Calculated properties

GGA-PBEsol run on Tl2SBr3Cl3 in Fmm2 finished: cell volume V = 959.2 Å³, number of atoms in the cell = 36, volume per atom = 26.64 Å³
GGA-PBEsol run on Nb2VN3 in P-3m1 finished: cell volume V = 177.8 Å³, number of formula units Z = 3
MACE-MPA-0 (machine-learned potential) run on Ga5N2As2Sb in R3m finished: cell volume V (hexagonal axes) = 581.8 Å³, number of atoms in the cell = 30
PET-OMat-S (machine-learned potential) run on 2H-copper scandium oxide in P63/mmc finished: cell volume V = 104.5 Å³, number of atoms in the cell = 8, volume per atom = 13.06 Å³
GGA-PBEsol run on W2PdB2 in Immm finished: cell volume V = 111.8 Å³, number of atoms in the cell = 10
SevenNet-0 (machine-learned potential) run on Rb2PNO6 in Pm finished: cell volume V = 205.9 Å³, number of formula units Z = 1
PET-MAD-S 1.6 (machine-learned potential) run on BaSrSeTe in R3m finished: cell volume V (hexagonal axes) = 442.0 Å³, number of formula units Z = 3, volume per atom = 36.84 Å³
optB86b-vdW run on bcc tungsten finished: cell volume V (2 atoms) = 31.74 Å³
HSE06 hybrid DFT run on BaCoCuP2 in I-4m2 finished: cell volume V = 187.4 Å³, number of formula units Z = 2
HSE06 hybrid DFT run on RbZnAuTe2 in Cmme finished: cell volume V = 688.5 Å³, number of atoms in the cell = 20
MACE-MPA-0 (machine-learned potential) run on Mg2Pb in Fm-3m finished: cell volume V = 330.5 Å³, number of formula units Z = 4, volume per atom = 27.54 Å³
r2SCAN+D3(BJ) run on Hf2SnN in R3m finished: cell volume V (hexagonal axes, Z = 3) = 197.0 Å³, volume per atom = 16.41 Å³
GGA-PBE run on GaAl in Pm-3m finished: cell volume V = 35.71 Å³, number of formula units Z = 1, volume per atom = 17.86 Å³
GGA-PBE run on tantalum arsenide in I41md finished: cell volume V (8 atoms) = 141.1 Å³
PET-OMat-S (machine-learned potential) run on Ti7Mn2 in C2/m finished: cell volume V = 278.7 Å³, number of atoms in the cell = 18, volume per atom = 15.49 Å³
DFT-LDA run on PtTaF6 in Fm-3m finished: cell volume V (32 atoms) = 600.9 Å³, volume per atom = 18.78 Å³
r2SCAN meta-GGA run on Ni5GeSi in P4/mmm finished: cell volume V (7 atoms) = 80.38 Å³, volume per atom = 11.48 Å³
MACE-MPA-0 (machine-learned potential) run on PbCaTiRuO6 in I-4 finished: cell volume V (Z = 2) = 244.3 Å³
GGA-PBEsol run on Ta2MoC3 in C2/m finished: cell volume V (24 atoms) = 257.1 Å³
SevenNet-l3i5 (machine-learned potential) run on CsCl-type ScPd finished: cell volume V = 36.51 Å³, number of formula units Z = 1
r2SCAN+D3(BJ)-ATM run on AlGaSe2Te in R3m finished: cell volume V (hexagonal axes) = 354.5 Å³, number of atoms in the cell = 15
PET-OMAD-S (machine-learned potential) run on SiGe in P3m1 finished: cell volume V (38 atoms) = 805.6 Å³, volume per atom = 21.20 Å³
GGA-PBEsol run on TiMoSi in I41md finished: cell volume V (12 atoms) = 189.5 Å³
r2SCAN meta-GGA run on AcW2Si2C in P4/mmm finished: cell volume V (Z = 1) = 102.1 Å³